Calculated properties

Compound	Symmetry	Functional	Hyperbolic bandwidth [eV]	Mean imaginary part of the interband dielectric function from 800 to 2500 nm
hexagonal Al3CuRhNiZr3	P-6	DFT (r2SCAN)	0.31	35
tetragonal AuZr	P4/mmm	DFT (r2SCAN)	0.00	29
orthorhombic Zr2Hf3Mg2	Cmmm	DFT (r2SCAN)	0.00	51
tetragonal Ga2In2Sr	I4/mmm	DFT (r2SCAN)	0.30	28
rhombohedral Y8PTe4Se3	R-3m	r2SCAN+rVV10	0.63	20
tetragonal Sn2Mg6La	P4/mmm	DFT (r2SCAN)	0.00	50
tetragonal GaInCu2Pd2Hf2	P-4m2	DFT (r2SCAN)	0.00	24
tetragonal PdVZr2	P4/mmm	DFT (r2SCAN)	0.00	47
triclinic SnIn7Mg4	P-1	DFT (r2SCAN)	0.00	101
trigonal Pd3Li2Ge	P-3m1	DFT (r2SCAN)	0.00	37
tetragonal Sn4RhMg	I4/mcm	DFT (r2SCAN)	0.00	42
monoclinic CuPt3Si5	C2/c	DFT (r2SCAN)	0.00	36